Calculated properties

Sr2Cu2ZrSe5 [C2/m], (31-1) surface, ending in Cu over SrSe by r²SCAN → displacement of surface copper atoms away from the middle of the slab -0.67 Å
Hf3Cu4Si4 [Immm], (121) surface, ending in Cu over Si by r²SCAN → displacement of surface copper atoms away from the middle of the slab -0.12 Å
In2Te2S [Imm2], (130) face, In termination above Te by r²SCAN+rVV10 → displacement of surface indium atoms away from the middle of the slab -1.98 Å
SrNi2Si2 [Cmcm], (110) face, 2 Si termination above SrNi2 by r²SCAN → displacement of surface silicon atoms away from the middle of the slab 0.01 Å